{"formula": "Ca2TiIr3Ge4", "sg": "P-4m2", "xc": "r²SCAN", "elastic constant (C11) [GPa]": 145, "elastic constant (C12) [GPa]": 106, "elastic constant (C13) [GPa]": 118, "elastic constant (C33) [GPa]": 190, "elastic constant (C44) [GPa]": 38.9, "elastic constant (C66) [GPa]": 38.9}
{"formula": "σ-AlTa2", "xc": "r²SCAN", "elastic constant (C11) [GPa]": 348, "elastic constant (C12) [GPa]": 102, "elastic constant (C13) [GPa]": 107, "elastic constant (C33) [GPa]": 339, "elastic constant (C44) [GPa]": 93.0, "elastic constant (C66) [GPa]": 111}
{"formula": "tetragonal HfIn4Mg3", "sg": "I4/mmm, No. 139", "xc": "r²SCAN", "elastic constant (C11) [GPa]": 99.7, "elastic constant (C12) [GPa]": 31.8, "elastic constant (C13) [GPa]": 47.1, "elastic constant (C33) [GPa]": 96.9, "elastic constant (C44) [GPa]": 15.6, "elastic constant (C66) [GPa]": 40.7}
{"formula": "MgAgBi", "sg": "F-43m", "xc": "r2SCAN+rVV10", "elastic constant (C11) [GPa]": 74.4, "elastic constant (C12) [GPa]": 53.8, "elastic constant (C44) [GPa]": 27.8}
{"formula": "hexagonal C6CoDyN6", "sg": "P63/mmc, No. 194", "xc": "r²SCAN", "elastic constant (C11) [GPa]": 62.7, "elastic constant (C12) [GPa]": 48.4, "elastic constant (C13) [GPa]": 56.2, "elastic constant (C33) [GPa]": 79.9, "elastic constant (C44) [GPa]": 41.9}
{"formula": "tetragonal Mn2PdRh9", "sg": "P4/mmm, No. 123", "xc": "r²SCAN", "elastic constant (C11) [GPa]": 329, "elastic constant (C12) [GPa]": 179, "elastic constant (C13) [GPa]": 173, "elastic constant (C33) [GPa]": 333, "elastic constant (C44) [GPa]": 151, "elastic constant (C66) [GPa]": 161}
{"formula": "hexagonal La4OSe6V", "sg": "P63mc, No. 186", "xc": "r²SCAN", "elastic constant (C11) [GPa]": 112, "elastic constant (C12) [GPa]": 54.5, "elastic constant (C13) [GPa]": 44.0, "elastic constant (C33) [GPa]": 123, "elastic constant (C44) [GPa]": 34.3}
{"formula": "monoclinic O9Se2V2", "sg": "P21/c, No. 14", "xc": "r²SCAN", "elastic constant (C46) [GPa]": 4.6}
{"formula": "monoclinic Cr3Mn3O8", "sg": "C2/m, No. 12", "xc": "r2SCAN+U", "elastic constant (C11) [GPa]": 268, "elastic constant (C12) [GPa]": 132, "elastic constant (C13) [GPa]": 127, "elastic constant (C22) [GPa]": 289, "elastic constant (C23) [GPa]": 126, "elastic constant (C33) [GPa]": 292}
{"formula": "hexagonal InSe6Ta3", "sg": "P63/mcm, No. 193", "xc": "r2SCAN+rVV10", "elastic constant (C11) [GPa]": 140, "elastic constant (C12) [GPa]": 37.9, "elastic constant (C13) [GPa]": 5.4, "elastic constant (C33) [GPa]": 24.3, "elastic constant (C44) [GPa]": 13.4}
{"formula": "orthorhombic Cu2GaO7Sr2Tb", "sg": "Ima2, No. 46", "xc": "r²SCAN", "elastic constant (C11) [GPa]": 187, "elastic constant (C12) [GPa]": 76.2, "elastic constant (C13) [GPa]": 70.4, "elastic constant (C22) [GPa]": 239, "elastic constant (C23) [GPa]": 88.6, "elastic constant (C33) [GPa]": 264}
{"formula": "triclinic C16H13N3S", "sg": "P-1, No. 2", "xc": "r2SCAN+rVV10", "elastic constant (C44) [GPa]": 3.5, "elastic constant (C55) [GPa]": 6.0, "elastic constant (C66) [GPa]": 9.9, "elastic constant (C14) [GPa]": -1.0, "elastic constant (C15) [GPa]": 0.6, "elastic constant (C16) [GPa]": 11.8}
{"formula": "rhombohedral Au2IrSc4Zn", "sg": "R-3m, No. 166", "xc": "r²SCAN", "elastic constant (C11) [GPa]": 181, "elastic constant (C12) [GPa]": 93.2, "elastic constant (C13) [GPa]": 71.3, "elastic constant (C33) [GPa]": 203, "elastic constant (C44) [GPa]": 33.5, "elastic constant (C14) [GPa]": -8.3}
{"formula": "La2CuZn2", "sg": "C2/m", "xc": "r²SCAN", "elastic constant (C11) [GPa]": 71.9, "elastic constant (C12) [GPa]": 41.0, "elastic constant (C13) [GPa]": 35.4, "elastic constant (C22) [GPa]": 95.4, "elastic constant (C23) [GPa]": 34.8, "elastic constant (C33) [GPa]": 83.2}
{"formula": "monoclinic O9P3Ru", "sg": "P21/c, No. 14", "xc": "r²SCAN", "elastic constant (C46) [GPa]": 3.7}
{"formula": "monoclinic CaP2", "sg": "P21/c, No. 14", "xc": "r²SCAN", "elastic constant (C44) [GPa]": 29.9, "elastic constant (C55) [GPa]": 22.3, "elastic constant (C66) [GPa]": 32.1, "elastic constant (C15) [GPa]": 13.4, "elastic constant (C25) [GPa]": 7.3, "elastic constant (C35) [GPa]": 11.6}